Computed values

According to GGA-PBEsol, Sr$_{2}$Ag$_{2}$CoO$_{2}$Se$_{2}$ in I4/mmm has a unit cell volume of 314.6 Å³ and a number of atoms in the cell of 18. According to DFT-LDA, Mg$_{2}$Zn$_{2}$SeTe$_{3}$ in P-4m2 has a unit cell volume of 223.9 Å³ and a number of atoms in the cell of 8.